Ga6N5P (Cm) / MACE-MPA-0 (machine-learned potential) / cell volume (Z = 2) 313.2 Å³
La3NAs2 (Immm) / HSE06 / conventional cell volume 307.8 Å³ / number of atoms in the cell 12
InAl5AsSb5 (P3m1) / r2SCAN / conventional cell volume (Z = 1) 352.0 Å³
LaAg2Pb2 (I4/mmm) / PET-OMat-S (machine-learned potential) / cell volume 272.2 Å³ / number of atoms in the cell 10 / volume per atom 27.22 Å³
Rb2NbSeI2Br3 (Fmm2) / mBEEF / unit cell volume (Z = 4) 1381 Å³
B2 TiAu (Pm-3m) / PBEsol / cell volume V 33.61 Å³ / number of atoms in the cell 2
ZrMoN2 (P-3m1) / r2SCAN / volume of the unit cell 44.44 Å³ / number of formula units Z 1 / volume per atom 11.11 Å³
RbLuSe2 (R-3m) / SevenNet-0 (machine-learned potential) / cell volume V (hexagonal axes, 12 atoms) 360.5 Å³
Ag2GaSe2I (Cc) / r2SCAN+rVV10 / cell volume (Z = 4) 664.8 Å³ / volume per atom 27.70 Å³
ZrMoP (P-62m) / HSE06 / volume of the conventional unit cell 141.4 Å³ / number of formula units Z 3 / volume per atom 15.71 Å³
InAsO3 (Pnma) / r2SCAN / unit-cell volume (20 atoms) 250.6 Å³
Au3Sn (Pm-3m) / PET-OMat-S (machine-learned potential) / unit cell volume (4 atoms) 79.16 Å³
Cu2GeSTe2 (Cm) / HSE06 / volume of the conventional unit cell (12 atoms) 287.8 Å³ / volume per atom 23.98 Å³
Ag2CdGeS3Te (Pm) / PET-OMAD-S (machine-learned potential) / cell volume V 388.4 Å³ / number of formula units Z 2 / volume per atom 24.28 Å³
PtCu2Al3 (Cmmm) / PBEsol / volume of the conventional unit cell (12 atoms) 160.9 Å³
MgZn4S3Te2 (Imm2) / PBEsol / conventional cell volume 464.4 Å³ / number of formula units Z 2
Ca3Ti2O7 (I4/mmm) / HSE06 / unit cell volume (Z = 2) 286.1 Å³
Ag2GeS3 (Imm2) / PBEsol (remark: doubtful: it relaxed to a cell whose proportions differ from the given one's by over 8%) / cell volume (12 atoms) 259.1 Å³ / volume per atom 21.59 Å³
Cs2Hf4Sb4ON (P4/mmm) / r2SCAN / unit cell volume (Z = 1) 341.9 Å³ / volume per atom 28.49 Å³
Fe6PtPd (Fm-3m) / mBEEF / volume of the unit cell 410.2 Å³ / number of atoms in the cell 32 / volume per atom 12.82 Å³
alpha-Ag3VO4 / PBE+U / unit-cell volume 492.8 Å³ / number of atoms in the cell 32
HfSSe (P3m1) / PBE+D3(BJ) / unit cell volume 68.58 Å³ / number of formula units Z 1
CaAuMnSi2 (I-4m2) / HSE06 / cell volume V 186.8 Å³ / number of formula units Z 2
CaLaCrTiO6 (Pc) / r2SCAN+U / cell volume (20 atoms) 230.6 Å³
SiGe9 (I-4m2) / optPBE-vdW / volume of the conventional unit cell 473.4 Å³ / number of formula units Z 2
CsCl-type RbI / PBEsol / cell volume 82.49 Å³ / number of atoms in the cell 2
GeZn2O3 (C2) / PBE / conventional cell volume 307.4 Å³ / number of atoms in the cell 24
Ga2AlAs3 (Imm2) / SevenNet-0 (machine-learned potential) / conventional cell volume 284.4 Å³ / number of formula units Z 2
Ni2N (P4/mmm) / r2SCAN / cell volume V (Z = 1) 27.99 Å³
YScAg2Ge2 (P3m1) / r2SCAN / unit cell volume (Z = 1) 119.5 Å³
K2As (R-3m) / r2SCAN+rVV10 / unit cell volume (hexagonal axes) 592.0 Å³ / number of atoms in the cell 18 / volume per atom 32.89 Å³
TlFeMo2O8 (Pnma) / r2SCAN+U+rVV10 / volume of the conventional unit cell (48 atoms) 710.4 Å³